Simulation summary

Na2Y3(TeO3)4Cl3 (space group C2/c, #15) by DFT (r2SCAN) => electron mass (along b) 1.0 m_e, electron mass (at 4° from a) 1.9 m_e, electron mass (at 4° from the normal to the ab plane) 2.6 m_e
Fe3RhPtGa (space group Imm2, #44) by DFT (r2SCAN) => energy of formation -0.3 eV per atom
hcp Pt (space group P63/mmc) by DFT (r2SCAN) => permittivity at 633 nm (ε1) -20, permittivity at 633 nm (ε2) 16
Al3GaTe2SeS (space group Cm) by HSE06+D3(BJ) => bulk modulus 32 GPa